Computed values

| Crystal | Space group | System | Method | Result |
|---|---|---|---|---|
| Sr2CoRh3 | R-3m | double counting: fixed, bands: pbesol, kelvin: 600 | PBEsol+DMFT at 600 K with a fixed double counting | share of the density of states projected onto magnetic ions at the poorer gap edge in dynamical mean-field theory (0 if there is no gap or a wide band sets it) 0.00 % |
| V2ReMn | Fm-3m | double counting: fixed, bands: r2scan, kelvin: 600 | r²SCAN+DMFT at 600 K with a fixed double counting | share of the density of states projected onto magnetic ions at the poorer gap edge in dynamical mean-field theory (0 if there is no gap or a wide band sets it) 0.00 % |
| CoNiPd6Si4 | P-62m, No. 189 | double counting: fixed, bands: pbesol, kelvin: 600 | PBEsol+DMFT at 600 K with a fixed double counting | share of the density of states projected onto magnetic ions at the poorer gap edge in dynamical mean-field theory (0 if there is no gap or a wide band sets it) 0.00 % |
| Ti6Cr6SnGe5 | P-62m | double counting: fixed, bands: r2scan, kelvin: 600 | r²SCAN+DMFT at 600 K with a fixed double counting | share of the density of states projected onto magnetic ions at the poorer gap edge in dynamical mean-field theory (0 if there is no gap or a wide band sets it) 0.00 % |
| L12 Fe3Pd | - | j: 1.0, double counting: fixed, bands: pbesol, kelvin: 600 | PBEsol+DMFT at 600 K with J = 1 eV and a fixed double counting | share of the density of states projected onto magnetic ions at the poorer gap edge in dynamical mean-field theory (0 if there is no gap or a wide band sets it) 0.00 % |
| C8MnTa7 | Fm-3m, No. 225 | j: 1.05, double counting: fixed, bands: r2scan, kelvin: 600 | r²SCAN+DMFT at 600 K with J = 1.05 eV and a fixed double counting | share of the density of states projected onto magnetic ions at the poorer gap edge in dynamical mean-field theory (0 if there is no gap or a wide band sets it) 0.00 % |
| CrGa4 | Im-3m, No. 229 | - | PBEsol+DMFT at 600 K with a fixed double counting | share of the density of states projected onto magnetic ions at the poorer gap edge in dynamical mean-field theory (0 if there is no gap or a wide band sets it) 0.00 % |
| Ni3InN | Pm-3m | double counting: fixed, bands: r2scan, kelvin: 600 | r²SCAN+DMFT at 600 K with a fixed double counting | share of the density of states projected onto magnetic ions at the poorer gap edge in dynamical mean-field theory (0 if there is no gap or a wide band sets it) 0.00 % |
| AlPtTi | P6_3/mmc, No. 194 | - | r²SCAN+DMFT at 600 K with a fixed double counting | share of the density of states projected onto magnetic ions at the poorer gap edge in dynamical mean-field theory (0 if there is no gap or a wide band sets it) 0.00 % |
| MnCoP2 | Pmn21 | u: 7.3, j: 0.88, double counting: fixed, bands: r2scan, kelvin: 600 | r²SCAN+DMFT at 600 K with U = 7.3 eV, J = 0.88 eV and a fixed double counting | share of the density of states projected onto magnetic ions at the poorer gap edge in dynamical mean-field theory (0 if there is no gap or a wide band sets it) 0.00 % |
| Ca2CoN2Ni | Pmmm, No. 47 | double counting: fixed, bands: r2scan, kelvin: 600 | r²SCAN+DMFT at 600 K with a fixed double counting | share of the density of states projected onto magnetic ions at the poorer gap edge in dynamical mean-field theory (0 if there is no gap or a wide band sets it) 0.00 % |
| CSiV2 | P6_3/mmc, No. 194 | double counting: fixed, bands: pbesol, kelvin: 600 | PBEsol+DMFT at 600 K with a fixed double counting | share of the density of states projected onto magnetic ions at the poorer gap edge in dynamical mean-field theory (0 if there is no gap or a wide band sets it) 0.00 % |
| Al6Fe4Mg3Pd6Zn | Pmmm, No. 47 | double counting: fixed, bands: r2scan, kelvin: 600 | r²SCAN+DMFT at 600 K with a fixed double counting | share of the density of states projected onto magnetic ions at the poorer gap edge in dynamical mean-field theory (0 if there is no gap or a wide band sets it) 0.00 % |
| Co4Al | I4/m | - | PBEsol+DMFT at 600 K with a fixed double counting | share of the density of states projected onto magnetic ions at the poorer gap edge in dynamical mean-field theory (0 if there is no gap or a wide band sets it) 0.00 %; site-averaged persistent magnetic moment μ_Co in DMFT 0.61 μ_B |
| O7Si2Ti2 | P2_1/c, No. 14 | - | r²SCAN+DMFT at 600 K | share of the density of states projected onto magnetic ions at the poorer gap edge in dynamical mean-field theory (0 if there is no gap or a wide band sets it) 92 % |
| O3RhTl | Cmcm, No. 63 | double counting: following, bands: r2scan, kelvin: 600 | r²SCAN+DMFT at 600 K | share of the density of states projected onto magnetic ions at the poorer gap edge in dynamical mean-field theory (0 if there is no gap or a wide band sets it) 0.00 % |
| ordered Hf0.5Zr0.5Cr2 | F-43m, No. 216 | double counting: fixed, bands: pbesol, kelvin: 600 | PBEsol+DMFT at 600 K with a fixed double counting | share of the density of states projected onto magnetic ions at the poorer gap edge in dynamical mean-field theory (0 if there is no gap or a wide band sets it) 0.00 % |
| CoGaY | Pnma, No. 62 | double counting: fixed, bands: pbesol, kelvin: 600 | PBEsol+DMFT at 600 K with a fixed double counting | share of the density of states projected onto magnetic ions at the poorer gap edge in dynamical mean-field theory (0 if there is no gap or a wide band sets it) 0.00 % |
| Sc2TiN3 | P-3m1 | double counting: following, bands: pbesol, kelvin: 600 | PBEsol+DMFT at 600 K | share of the density of states projected onto magnetic ions at the poorer gap edge in dynamical mean-field theory (0 if there is no gap or a wide band sets it) 0.00 % |
| ZrFeSi | Pnma | double counting: fixed, kelvin: 600 | r²SCAN+DMFT at 600 K with a fixed double counting | share of the density of states projected onto magnetic ions at the poorer gap edge in dynamical mean-field theory (0 if there is no gap or a wide band sets it) 0.00 % |
| B2Fe7Sc3 | R-3m, No. 166 | - | PBEsol+DMFT at 600 K with a fixed double counting | share of the density of states projected onto magnetic ions at the poorer gap edge in dynamical mean-field theory (0 if there is no gap or a wide band sets it) 0.00 %; site-averaged persistent magnetic moment μ_Fe in DMFT 1.02 μ_B |
| Fe7Hf4Nb2 | R-3m, No. 166 | double counting: fixed, bands: r2scan, kelvin: 600 | r²SCAN+DMFT at 600 K with a fixed double counting | share of the density of states projected onto magnetic ions at the poorer gap edge in dynamical mean-field theory (0 if there is no gap or a wide band sets it) 0.00 % |
| NiCo2S4 | Fd-3m | double counting: fixed, bands: r2scan, kelvin: 600 | r²SCAN+DMFT at 600 K with a fixed double counting | share of the density of states projected onto magnetic ions at the poorer gap edge in dynamical mean-field theory (0 if there is no gap or a wide band sets it) 0.00 % |